Calculations on CaH2P4O12 (P2_1/c) with r2SCAN yield a mean Ca on-site force constant of 143 N/m, a mean H on-site force constant of 186 N/m, a mean P on-site force constant of 1048 N/m and a mean O on-site force constant of 413 N/m.
With r²SCAN+U+rVV10, we obtain for Co(O2)F2 (P2/c) a mean Co on-site force constant of 217 N/m, a mean O on-site force constant of 404 N/m and a mean F on-site force constant of 120 N/m.
With r²SCAN+U, we obtain for ZnNiSnO4 (Imma) a mean Zn on-site force constant of 150 N/m, a mean Ni on-site force constant of 215 N/m, a mean Sn on-site force constant of 442 N/m and a mean O on-site force constant of 214 N/m.
Calculations on BaFeSi4O10 (P2_12_12) with r²SCAN+U yield a mean Ba on-site force constant of 88 N/m, a mean Fe on-site force constant of 199 N/m, a mean Si on-site force constant of 770 N/m and a mean O on-site force constant of 359 N/m.
With r²SCAN+rVV10, we obtain for CsLuS2 (R-3m) a mean Cs on-site force constant of 40 N/m, a mean Lu on-site force constant of 134 N/m and a mean S on-site force constant of 101 N/m.
Calculations on ordered Mg0.5Zn0.5Te (Pmn2_1) with r²SCAN+rVV10 yield a mean Mg on-site force constant of 85 N/m, a mean Zn on-site force constant of 82 N/m and a mean Te on-site force constant of 108 N/m.
Calculations on Ba2LaRuO6 (R-3) with r2SCAN yield a mean Ba on-site force constant of 77 N/m, a mean La on-site force constant of 221 N/m, a mean Ru on-site force constant of 526 N/m and a mean O on-site force constant of 147 N/m.
Calculations on Na3ScBr6 (P-31c) with r²SCAN+rVV10 yield a mean Na on-site force constant of 32 N/m, a mean Sc on-site force constant of 136 N/m and a mean Br on-site force constant of 55 N/m.
With r2SCAN, we obtain for dysprosium orthoaluminate perovskite a mean Dy on-site force constant of 252 N/m, a mean Al on-site force constant of 326 N/m and a mean O on-site force constant of 235 N/m.
Calculations on Ti7O13 (P-1) with r²SCAN+U yield a mean Ti on-site force constant of 301 N/m and a mean O on-site force constant of 202 N/m.
With r2SCAN, we obtain for HfVGe (I4/mmm) a mean Hf on-site force constant of 190 N/m, a mean V on-site force constant of 169 N/m and a mean Ge on-site force constant of 201 N/m.
With r2SCAN, we obtain for BiGeSbO6 (P-31c) a mean Bi on-site force constant of 140 N/m, a mean Ge on-site force constant of 410 N/m, a mean Sb on-site force constant of 605 N/m and a mean O on-site force constant of 226 N/m.
Calculations on Sr3CuPtO6 (C2/c) with r2SCAN yield a mean Sr on-site force constant of 123 N/m, a mean Cu on-site force constant of 199 N/m, a mean Pt on-site force constant of 681 N/m and a mean O on-site force constant of 174 N/m.
With r2SCAN, we obtain for AgHg2GaS4 (I-42m) a mean Ag on-site force constant of 43 N/m, a mean Hg on-site force constant of 65 N/m, a mean Ga on-site force constant of 170 N/m and a mean S on-site force constant of 128 N/m.
With r2SCAN, we obtain for YScS3 (Pnma) a mean Y on-site force constant of 111 N/m, a mean Sc on-site force constant of 131 N/m and a mean S on-site force constant of 113 N/m.
Calculations on SrFe3O(PO4)3 (P2_1/m) with r²SCAN+U yield a mean Sr on-site force constant of 116 N/m, a mean Fe on-site force constant of 262 N/m, a mean P on-site force constant of 995 N/m and a mean O on-site force constant of 333 N/m.